First-principles data

monoclinic Cl6InTl (C2), -3.6% biaxial strain in the (001) plane by rev-vdW-DF2 (remark: doubtful) -> hole mass (harmonic mean over directions) 2.216 m_e
C20H28Br2O4 (P21/c), at 2 GPa by optB86b-vdW -> hole mass (harmonic mean over directions) 3.436 m_e
FrRb3I4 (Cmmm) by r2SCAN+D3(BJ)-ATM -> hole mass (harmonic mean over directions) 1.182 m_e
triclinic Br2ClY (P1) by HLE17 -> hole mass (harmonic mean over directions) 1.909 m_e
BaSr2Zn3O6 (C2) by PBEsol -> hole mass (harmonic mean over directions) 1.891 m_e, shear modulus (Hill average) 32.15 GPa, Young's modulus (Hill average) 86.85 GPa, highest zone-centre vibration of the computed cell 621.3 cm⁻¹, energy of mixing from BaZnO2 and SrZnO2 in the P3121 structure 0.595 meV/atom, Poisson's ratio (Hill average) 0.351
monoclinic Cu2S3Zr (C2/m) by PBEsol (remark: doubtful) -> hole mass (harmonic mean over directions) 0.655 m_e
tetragonal B3In2N5 (I-4m2), at 8 GPa by TASK (remark: doubtful) -> hole mass (harmonic mean over directions) 0.540 m_e
orthorhombic Li3NbS2Se2 (Cmm2) by r2SCAN (remark: doubtful) -> hole mass (harmonic mean over directions) 1.878 m_e
MgGa2Se2S2 (C2), on the lattice of MgAl2Se2S2 by MS2 (remark: doubtful) -> hole mass (harmonic mean over directions) 0.606 m_e
tetragonal Br2Cl4TeTl2 (I4/mmm) by LDA -> hole mass (harmonic mean over directions) 3.380 m_e
chalcopyrite ZGP, -0.5% biaxial strain in the (110) plane by GAM -> hole mass (harmonic mean over directions) 0.265 m_e, energy relative to the unstrained cell 0.629 meV/atom, mean in-plane stress, positive in tension -0.877 GPa; vs observed: unstrained ZnGeP2 (I-42d): hole mass = 0.5 m_e (260 to 430 K, transport)
tetragonal BiMg2Na2P (P4mm) by PBEsol (remark: doubtful) -> hole mass (harmonic mean over directions) 0.395 m_e
tetragonal Bi2CdK2Mg (P-4m2) by rMGGAC (remark: doubtful) -> hole mass (harmonic mean over directions) 0.243 m_e
titanite-type CaGe2O5 (C2/c), -2.4% biaxial strain in the (100) plane by r2SCAN -> hole mass (harmonic mean over directions) 2.478 m_e, energy relative to the unstrained cell 15.64 meV/atom, mean in-plane stress, positive in tension -8.984 GPa
monoclinic Br2HgI2Pb (C2/m) by LDA (remark: doubtful) -> hole mass (harmonic mean over directions) 0.534 m_e
trigonal INiO6Rb (P312) by PBEsol+U (remark: doubtful) -> hole mass (harmonic mean over directions) 4.841 m_e
tetragonal AgBiBr4Cs2I2 (I4/mmm) by r2SCAN -> hole mass (harmonic mean over directions) 0.339 m_e
orthorhombic C2HfSi (Pmc21) by r2SCAN -> hole mass (harmonic mean over directions) 0.444 m_e
C4H4Cl2HgN2 (C2/c) by rVV10 (remark: doubtful) -> hole mass (harmonic mean over directions) 1.362 m_e
triclinic MgMnO8W2 (P-1), 2 + 2 superlattice by r2SCAN+rVV10 (remark: not the ground state; doubtful) -> hole mass (harmonic mean over directions) 3.660 m_e
cubic Be3MgSe4 (P-43m), -1.5% biaxial strain in the (001) plane by PBEsol -> hole mass (harmonic mean over directions) 0.440 m_e, energy relative to the unstrained cell 2.911 meV/atom, mean in-plane stress, positive in tension -1.615 GPa
CsK4H5 (C2/m) by GAM -> hole mass (harmonic mean over directions) 1.712 m_e
HfSnS4 (I-4) by mBEEF -> hole mass (harmonic mean over directions) 1.624 m_e
monoclinic C10H8As3O6V (C2) by N12 (remark: doubtful) -> hole mass (harmonic mean over directions) 3.747 m_e